{"formula": "Fr2PdC2", "sg": "P-3m1", "xc": "hybrid DFT (HSE06)", "calculated band gap E_g [eV]": 2.53}